SevenNet-0 (machine-learned potential) run on Cu₃NiCo₂ (space group No. 156) finished: unit cell volume = 68.03 Å³, number of atoms in the cell = 6
MACE-MPA-0 (machine-learned potential) run on Co₃PtSi₄ (space group No. 38) finished: unit cell volume = 192.0 Å³, number of atoms in the cell = 16
PBEsol run on Ge₃Si₂ (space group No. 44) (remark: doubtful: it relaxed to a cell whose proportions differ from the given one's by over 8%) finished: unit cell volume = 431.0 Å³, number of formula units Z = 4
r2SCAN run on GaSi₂₃ (space group No. 223) finished: unit cell volume = 1058 Å³, number of atoms in the cell = 48, volume per atom = 22.05 Å³
r²SCAN+rVV10 run on CeNa₅Se₄ (space group No. 71) finished: unit cell volume (Z = 2) = 555.6 Å³
PBEsol run on CoTa₇ (space group No. 139) finished: unit cell volume (Z = 2) = 267.1 Å³
PBEsol run on CaInGeH (space group P3m1) finished: unit cell volume = 78.17 Å³, number of atoms in the cell = 4, volume per atom = 19.54 Å³
r2SCAN run on PdTiGe (space group No. 189) finished: unit cell volume = 139.9 Å³, number of formula units Z = 3